Formula  Space group  System  Functional  Remark  Result
wurtzite CdSe  P63mc  As on Se's site, in the growth that favours it most  r2SCAN+rVV10 with HSE06 band edges  -  energy of formation for net charge +3 with the electron chemical potential at the VBM 1.00 eV; energy of formation for net charge +2 with the electron chemical potential at the VBM 1.15 eV; energy of formation for net charge 0 with the electron chemical potential at the VBM 1.13 eV; energy of formation for net charge -1 with the electron chemical potential at the VBM 1.76 eV
BiZnO<sub>3</sub>  R3  H interstitial defect, at the chemical potentials of the host's decomposition phases  r2SCAN with HSE06 band edges  further charges may be stable  energy of formation for net charge +1 with the electron chemical potential at the VBM -0.29 eV; energy of formation for net charge -1 with the electron chemical potential at the VBM 1.67 eV
BaAl(BO3)F2  P-62c  O vacancy, in the growth that favours it most  r2SCAN with HSE06 band edges  further charges may be stable  energy of formation for net charge +2 with the electron chemical potential at the VBM -5.78 eV; energy of formation for net charge +1 with the electron chemical potential at the VBM -1.61 eV; energy of formation for net charge 0 with the electron chemical potential at the VBM 2.01 eV; energy of formation for net charge -1 with the electron chemical potential at the VBM 9.52 eV; energy of formation for net charge -2 with the electron chemical potential at the VBM 17.39 eV
Ca<sub>2</sub>SnO<sub>4</sub>  Pbam  Sn interstitial, under the most favorable growth conditions for the defect  r2SCAN with HSE06 band edges  further charges may be stable  energy of formation for net charge +4 with the electron chemical potential at the VBM -5.65 eV; energy of formation for net charge +3 with the electron chemical potential at the VBM -3.14 eV; energy of formation for net charge +1 with the electron chemical potential at the VBM 2.77 eV; energy of formation for net charge 0 with the electron chemical potential at the VBM 6.14 eV; energy of formation for net charge -1 with the electron chemical potential at the VBM 9.99 eV
KPt2S3  R-3m  S vacancy, in the growth that favours it most  r2SCAN with HSE06 band edges  -  energy of formation for net charge +2 with the electron chemical potential at the VBM 1.13 eV; energy of formation for net charge +1 with the electron chemical potential at the VBM 1.35 eV; energy of formation for net charge 0 with the electron chemical potential at the VBM 1.87 eV; energy of formation for net charge -1 with the electron chemical potential at the VBM 3.73 eV; energy of formation for net charge -2 with the electron chemical potential at the VBM 5.93 eV
Sr<sub>2</sub>CuO<sub>2</sub>Br  R-3m  Sr on the Cu site, under the most favorable growth conditions for the defect  r2SCAN with HSE06 band edges  -  energy of formation for net charge +1 with the electron chemical potential at the VBM 0.36 eV; energy of formation for net charge 0 with the electron chemical potential at the VBM 3.76 eV; energy of formation for net charge -1 with the electron chemical potential at the VBM 7.62 eV
K2NiF4-type Ca<sub>2</sub>GeO<sub>4</sub>  -  Ge interstitial, under the most favorable growth conditions for the defect  r2SCAN with HSE06 band edges  -  energy of formation for net charge +4 with the electron chemical potential at the VBM -4.83 eV; energy of formation for net charge +3 with the electron chemical potential at the VBM -1.87 eV; energy of formation for net charge +2 with the electron chemical potential at the VBM -0.04 eV; energy of formation for net charge 0 with the electron chemical potential at the VBM 6.55 eV; energy of formation for net charge -1 with the electron chemical potential at the VBM 10.12 eV
chalcopyrite AgGaSe<sub>2</sub>  -  Ga-site Co, under the most favorable growth conditions for the defect  r2SCAN with HSE06 band edges  -  energy of formation for net charge +2 with the electron chemical potential at the VBM 0.89 eV; energy of formation for net charge +1 with the electron chemical potential at the VBM 0.75 eV; energy of formation for net charge 0 with the electron chemical potential at the VBM 0.49 eV; energy of formation for net charge -1 with the electron chemical potential at the VBM 1.00 eV; energy of formation for net charge -2 with the electron chemical potential at the VBM 3.24 eV